Calculated properties

* BaGa2F8 (P4/mmm): r2SCAN+rVV10 density 4.08 g/cm³, cohesive energy 4.65 eV/atom
* ZrTiSe4 (P2/c): r2SCAN+rVV10 density 5.13 g/cm³, energy above competing phases 27 meV/atom, cohesive energy 5.03 eV/atom
* Ga2BP3 (P3m1), pressure: 1.5 GPa: r2SCAN volume 17.1 Å³/atom
* PbSb2Te4 (R-3m), sheet, 1 layer: LDA surface electron affinity 4.49 eV
* PtSe2 (P63mc): r2SCAN+rVV10, averaged at 300 K mean hole mass 0.76 mₑ
* rock-salt CaO (Fm-3m), at 5 GPa: GW (G₀W₀@PBE) calculated smallest direct gap 6.354 eV; vs expt.: CaO (NaCl type, Fm-3m) at ambient pressure: smallest direct gap = 6.88 eV (single crystal, 2 K, direct gap at X point)
* In2AlP3 (P3m1): PBEsol elastic Debye temperature 342.3 K
* zinc-blende AlP (F-43m), +3% uniaxial strain along [001]: PBE static permittivity 10.5; vs expt.: unstrained AlP (zincblende, F-43m): static permittivity = 9.8 (298 K)
* Pd6Pt9P2 (R-3): r2SCAN share of sunlight that a flat surface absorbs 35 %, plasmonic quality −ε1/ε2 at 633 nm 0.44, reflectance at 633 nm 66 %, transmittance of daylight through a film 10 nm thick 22 %, contrast of the reflectance between polarisations at 633 nm 1 points, ratio of the second-greatest to the greatest of the three principal plasma energies 0.95
* orthorhombic LuCrO3, double counting: following, kelvin: 600: PBEsol+DMFT at 600 K, paramagnetic gap of the paramagnet by DMFT 2.7 eV, paramagnet's largest lasting local moment along one axis by DMFT 2.9 μB, largest instantaneous local moment along one axis by DMFT 3.04 μB
* ScCF (C2/m): r2SCAN+rVV10 density 3.17 g/cm³, energy above competing phases 197 meV/atom, cohesive energy 6.35 eV/atom, states at Fermi level 0.16 per eV per atom
* K3ThF7 (P4/mbm): r2SCAN volume 18.6 Å³/atom